Simulation summary

| Compound | Symmetry | Method | Result |
|---|---|---|---|
| Cs2SnPoSe2 | C2/m | r2SCAN+rVV10 | tin electric field gradient (Vzz) -13.5 ×10²¹ V/m²; Sn-site field-gradient asymmetry parameter 0.74; polonium electric field gradient (Vzz) 160 ×10²¹ V/m²; Po-site field-gradient asymmetry parameter 0.04 |
| intermetallic Sr2AuAl | No. 160 | r2SCAN+rVV10 | magnetic moment 0.04 μ_B/atom |
| CrP (chromium phosphide) | No. 109 | HSE06 | wavenumber of the lowest-lying optical phonon at the Brillouin zone centre (negative if imaginary) 166.4 1/cm |
| Ba2GeS4 | No. 62 | r2SCAN+rVV10 | pressure coefficient of the band gap dE_g/dP -11.1 meV/GPa; calculated band gap volume deformation potential 0.41 eV; calculated slope of the minimum direct gap vs. ln(V/V0) 0.41 eV; bulk modulus (K) 36.8 GPa |